crystal & space group & system & theory & remark & result \\
\hline
orthorhombic sodium platinum oxide Na$_2$PtO$_2$ & Immm, No. 71 & electron transport & r2SCAN + SOC & - & thermoelectric power at 900 K and a carrier density of 1e+18 cm⁻³ -790 μV K⁻¹; thermoelectric power at 900 K and a carrier density of 1e+19 cm⁻³ -592 μV K⁻¹; thermoelectric power at 900 K and a carrier density of 1e+20 cm⁻³ -395 μV K⁻¹; thermoelectric power at 900 K and a carrier density of 1e+21 cm⁻³ -206 μV K⁻¹ \\
tetragonal Sr$_2$La$_4$P$_3$O$_2$ & I4/mmm, No. 139 & - & r2SCAN+rVV10 & - & O 2p orbital occupancy per atom 4.8; E$_F$-referenced center of mass of the occupied O 2p partial DOS -5.22 eV \\
BaZnF$_4$(010)/La$_2$O$_2$Te(103) & - & - & r2SCAN+rVV10 with HSE06 band edges & - & E$_v$(film) - E$_v$(substrate) -5.30 eV; E$_c$(film) - E$_c$(substrate) -0.748 eV \\
triclinic C$_9$H$_{12}$OS$_5$ & P$\bar{1}$, No. 2 & - & HSE06 hybrid DFT & - & computed bandgap energy 2.96 eV \\
vacancy-ordered double perovskite Cs$_2$HfI$_6$ & - & - & r2SCAN+rVV10 shifted to the HSE06 gap & - & absorption threshold for vertical transitions at α = 10 μm⁻¹ 3.38 eV; direct absorption coefficient at 589 nm 0.00 per μm; ideal solar conversion efficiency of a 0.5 micron thick PV cell without phonon-assisted absorption 3.0 % \\
Ba2AuGe & Cmcm & - & r2SCAN meta-GGA & - & abs. cross section per particle volume (small sphere in water, 400–700 nm) 24 μm²/μm³; abs. cross section per particle volume (small sphere in water, 700–1350 nm) 11 μm²/μm³ \\
orthorhombic tantalum gallium silicide TaGaSi & Cmcm, No. 63 & (151) surface plane & r2SCAN meta-GGA & - & surface energy 1.71 J m⁻² \\
triclinic ZnInAlTeSe$_3$ & P1, No. 1 & - & r2SCAN+rVV10 shifted to the HSE06 gap & - & computed absorption edge offset above E$_g$ 0.14 eV; absorption threshold for vertical transitions at α = 10 μm⁻¹ 2.93 eV; direct absorption coefficient at 589 nm 0.00 per μm; ideal solar conversion efficiency of a 0.5 micron thick PV cell without phonon-assisted absorption 15.8 % \\
monoclinic ordered CaSe$_{0.2}$S$_{0.8}$ & C2/m, No. 12 & $\mathrm{Li_{Ca}}$ defect, Wyckoff 4i, x = 0.4, y = 0, z = 0.6, growth conditions giving the defect its lowest formation energy & r2SCAN with HSE06 band edges & further charges may be stable & formation energy with the Fermi level at midgap 0.16 eV \\
AcCuOsO6 & P1 & - & HSE06 hybrid DFT & - & computed bandgap energy 1.28 eV \\
Ca2ZnPN & P21/m & holes & HSE06 + SOC & - & thermoelectric power at 300 K and a carrier density of 1e+18 cm⁻³ 434 μV K⁻¹; thermoelectric power at 300 K and a carrier density of 1e+19 cm⁻³ 242 μV K⁻¹; thermoelectric power at 300 K and a carrier density of 1e+20 cm⁻³ 91 μV K⁻¹; thermoelectric power at 300 K and a carrier density of 1e+21 cm⁻³ 20 μV K⁻¹ \\
Ca2CoCuN & P4/mmm & - & r2SCAN meta-GGA & - & abs. cross section per particle volume (small sphere in water, 400–700 nm) 22 μm²/μm³; abs. cross section per particle volume (small sphere in water, 700–1350 nm) 8.7 μm²/μm³ \\
orthorhombic cesium aluminum oxide Cs$_{10}$AlO$_5$ & Pnnm, No. 58 & - & r2SCAN+rVV10 & - & number of interstitial electrons per formula unit 0.18 \\
CaRu2Ga2B & P4/mmm & - & r2SCAN meta-GGA & - & B 2p orbital occupancy per atom 2.3; E$_F$-referenced center of mass of the occupied B 2p partial DOS -3.68 eV \\
rhombohedral Pr(HCO$_2$)$_3$ & R3m, No. 160 & - & r2SCAN meta-GGA & - & static dielectric constant κ 6.7 \\
hexagonal lanthanum iridium silicide LaIr$_6$Si$_4$ & P$\bar{6}$m2, No. 187 & - & r2SCAN meta-GGA & - & ρλ along the worst axis 34.4 ×10⁻¹⁶ Ω m² \\
orthorhombic ordered Hf$_{0.5}$Zr$_{1.5}$Co & Fmm2, No. 42 & - & r2SCAN meta-GGA & - & T$_N$ 176 K; T$_{MFA}$ 225 K; magnon energy bandwidth 227 meV; highest magnon speed 75 km s⁻¹ \\
hexagonal zirconium molybdenum oxide Zr$_9$Mo$_4$O$_3$ & P6$_3$/mmc, No. 194 & - & r2SCAN meta-GGA & - & density 7.55 g/cm3; E$_{compound}$ − E$_{competing}$ phases -3 meV atom⁻¹; cohesion energy 6.32 eV atom⁻¹; DOS at E$_F$ 0.62 per eV per atom \\
CrVS4 & P-6m2 & - & r2SCAN+rVV10 shifted to the HSE06 gap & - & refractive index for 589 nm light polarised normal to the c axis 4.06; index of refraction along c at a wavelength of 589 nm 3.31 \\
triclinic C$_4$H$_5$N$_3$S & P$\bar{1}$, No. 2 & - & r2SCAN+rVV10 & - & C 2p orbital occupancy per atom 2.5; centroid of the occupied C 2p PDOS (E$_{VBM}$ = 0) -5.10 eV; H 1s orbital occupancy per atom 0.7; centroid of the occupied H 1s PDOS (E$_{VBM}$ = 0) -5.81 eV; N 2p orbital occupancy per atom 3.7; centroid of the occupied N 2p PDOS (E$_{VBM}$ = 0) -3.82 eV \\
CsCl-type KF & - & - & r2SCAN shifted to the HSE06 gap & - & absorption threshold for vertical transitions at α = 10 μm⁻¹ 9.77 eV; direct absorption coefficient at 589 nm 0.00 per μm; ideal solar conversion efficiency of a 0.5 micron thick PV cell without phonon-assisted absorption 0.0 % \\
tetragonal Ti-Nb-Al compound Ti$_2$NbAl$_5$ & I4/mmm, No. 139 & - & r2SCAN meta-GGA & - & reflectivity (450 nm) 50 %; reflectivity (550 nm) 53 %; reflectivity (633 nm) 56 %; reflectivity (650 nm) 55 % \\
AgC2S2O6F6 & P-1 & - & HSE06 hybrid DFT & - & highest Ag on-site moment magnitude within atom-centered spheres 0.58 μB \\
cubic Ta$_4$C$_3$N & Pm$\bar{3}$m, No. 221 & - & r2SCAN meta-GGA & - & E$_{form}$ -0.77 eV atom⁻¹ \\